Ni12Sn3Bi (P4/mmm, #123)
functional: r2SCAN meta-GGA
energy above hull: 57 meV/atom
cohesive energy: 4.29 eV/atom
states at Fermi level: 0.27 per eV per atom
unenhanced Sommerfeld coefficient: 10.2 mJ/(mol K²)
density: 10.3 g/cm³
formation energy with spin-orbit coupling: -0.031 eV/atom

TbMo6Se8 (R-3, #148)
functional: r2SCAN meta-GGA
energy above hull: 10 meV/atom
states at Fermi level: 0.51 per eV per atom
unenhanced Sommerfeld coefficient: 18.0 mJ/(mol K²)
density: 7.34 g/cm³